First-principles data

r2SCAN predicts that AgCu2W (space group P4/mmm) has a ρ of 12.40 g/cc, a mean distance to the closest neighbouring atom of 2.689 Å, a lattice parameter a of 2.695 Å, a lattice constant c of 7.725 Å and a mean Cu-site bond distance (CN = 12) of 2.707 Å.

r2SCAN with spin–orbit coupling predicts that Zn2Rh4NiHf (space group P4/mmm) has an anisotropy constant K of -0.26 MJ/m³, a magnetocrystalline anisotropy energy of -0.18 meV per magnetic atom and a spin magnetization of 0.23 T.